Simulation summary

Calculations on trigonal Gd2CN2O2 (space group P-3m1, trigonal) (+0.75% equibiaxial strain in (0001)) with PBEsol+SOC yield a hole effective mass (harmonic mean over directions) of 2.832 m_0, a highest spin moment of any atom of 6.738 Bohr magnetons and a largest orbital moment magnitude on any atom of 0.015 Bohr magnetons. With r²SCAN+D4, we obtain for BaIn2O4 (space group R-3m) (remark: doubtful) a hole effective mass (harmonic mean over directions) of 2.705 m_0. Calculations on tetragonal zinc orthotitanate (space group P4322, tetragonal) (+0.75% equibiaxial strain in (001)) with r²SCAN (remark: doubtful) yield a hole effective mass (harmonic mean over directions) of 1.695 m_0. With GGA-PBEsol, we obtain for monoclinic Ir2SbAsS2 (space group P21, monoclinic) a hole effective mass (harmonic mean over directions) of 0.475 m_0. With r²SCAN, we obtain for Al5NP3As (space group R3m) a hole effective mass (harmonic mean over directions) of 0.365 m_0. With r²SCAN, we obtain for rhombohedral ordered PbMgS1.5Se0.5 (space group R3m, rhombohedral) a hole effective mass (harmonic mean over directions) of 0.332 m_0. With GGA-PBEsol, we obtain for triclinic CsRbLi2SiO4 (space group P-1, triclinic) a hole effective mass (harmonic mean over directions) of 3.596 m_0. Calculations on monoclinic Sc2InAgSe4 (space group P2/m, monoclinic) with HSE (remark: doubtful: the gap is so narrow that the bands may be inverted) yield a hole effective mass (harmonic mean over directions) of 0.204 m_0. Calculations on KLiZn3O4 (space group Cm) (+1.5% biaxial strain in the (001) plane, other dimensions held) with LDA yield a hole effective mass (harmonic mean over directions) of 1.078 m_0. Calculations on rhombohedral LaRhF6 (space group R-3, rhombohedral) with GGA-PBEsol (remark: doubtful) yield a hole effective mass (harmonic mean over directions) of 5.270 m_0, a Voigt-Reuss-Hill Poisson ratio ν_VRH of -0.017 and a S-wave velocity of the polycrystalline material of 1.588 km/s. With vdW-DF, we obtain for cubic MgNbRuAl (space group F-43m, cubic) (remark: doubtful) a hole effective mass (harmonic mean over directions) of 0.635 m_0. With vdW-DF-C09, we obtain for tetragonal KLiCrO4 (space group I-4, tetragonal) (-1% equibiaxial strain in (001)) a hole effective mass (harmonic mean over directions) of 5.385 m_0. With r²SCAN, we obtain for tetragonal ordered Cd0.8Zn0.2S (space group I-4m2, tetragonal) a hole effective mass (harmonic mean over directions) of 0.373 m_0. Calculations on monoclinic K4H2SeSI2 (space group Pm, monoclinic) with GGA-PBEsol yield a hole effective mass (harmonic mean over directions) of 1.394 m_0, a modulus of rigidity (Hill average) of 5.62 GPa, a Hill Young's modulus E_H of 14.72 GPa, a maximum phonon frequency at Γ (simulation cell) of 2546 cm⁻¹, an enthalpy of mixing ΔH_mix from the P21/m end members K2HSI and K2HSeI of 1.388 meV/atom and a Voigt-Reuss-Hill Poisson ratio ν_VRH of 0.310. With WC, we obtain for tetragonal PbCdTe2 (space group P-4m2, tetragonal) a hole effective mass (harmonic mean over directions) of 0.569 m_0. With GGA-PBEsol, we obtain for monoclinic Cs4Li3AgTi2Te8 (space group C2, monoclinic) (-1% equibiaxial strain in (001)) a hole effective mass (harmonic mean over directions) of 0.734 m_0, a strain energy per atom of 0.700 meV/atom and an average in-plane stress (tensile positive) of -0.294 GPa. Calculations on tetragonal carbon disulfide (space group P42/mnm, tetragonal) with rVV10 (remark: doubtful) yield a hole effective mass (harmonic mean over directions) of 1.073 m_0. Calculations on monoclinic lithium hexafluoroarsenate (space group C2/m, monoclinic) with GGA-PBEsol (remark: doubtful) yield a hole effective mass (harmonic mean over directions) of 4.308 m_0. Calculations on KTlBa2Br6 (space group R3) with r²SCAN+rVV10 yield a hole effective mass (harmonic mean over directions) of 5.381 m_0. Calculations on CuPN2 (space group I-42d) (-2.4% uniaxial strain along [001]) with WC (remark: doubtful) yield a hole effective mass (harmonic mean over directions) of 2.122 m_0. With GGA-PBEsol, we obtain for orthorhombic Bi2OTe2 (space group Cmc21, orthorhombic) (remark: doubtful) a hole effective mass (harmonic mean over directions) of 0.368 m_0. Calculations on monoclinic MgHfSiO5 (space group Cc, monoclinic) with r²SCAN (remark: doubtful) yield a hole effective mass (harmonic mean over directions) of 4.269 m_0. With mBJ, we obtain for rhombohedral ordered ScIn0.5Ga0.5O3 (space group R3, rhombohedral) (uniaxial strain ∥ [11-20]: +1.5%, transverse dimensions constant) (remark: doubtful) a hole effective mass (harmonic mean over directions) of 2.534 m_0. Calculations on tetragonal In2AlP2As (space group I-4m2, tetragonal) with MN15-L yield a hole effective mass (harmonic mean over directions) of 0.240 m_0.